First-principles data

At the r2SCAN level, Ga₄Al₂As₅P [Cm] shows a harmonic mean of the directional hole effective masses of 0.232 m_0, a largest normal-mode wavenumber at the simulation cell's Brillouin-zone center of 378.4 cm^-1 and a mixing energy relative to Ga₂AlP₃ and Ga₂AlAs₃ in the Cmc21 structure of 6.667 meV/atom.

At the r²SCAN+rVV10 level, Rb₂Ag₂PuTe₄ [C2/m] shows a Pu spin moment magnitude (with SOC) of 4.45 Bohr magnetons.

At the r2SCAN level, YCu₂Zn₃ [P6/mmm] shows an average net Bader charge per Y atom of 1.68 e, an average net Bader charge per Cu atom of -0.49 e and an average net Bader charge per Zn atom of -0.23 e.

At the r²SCAN+rVV10 level, PSe [C2/m] shows an atomic volume of 25.1 Å3/atom.

According to r²SCAN+rVV10, AlSiTe₃ [P3̄1m] has a magnetic moment per atom of 0.00 μ_B/atom.

According to HSE06, KAg(NO3)2 [P21/c] has a calculated energy band gap of 4.24 eV.

At the r²SCAN+U level, KLiPu₂Cl₈ [P2/m] shows a magnetic moment per atom of 0.00 μ_B/atom.

According to r2SCAN, CaCoN [P4₂/mmc] has a formation energy of -0.70 eV atom⁻¹.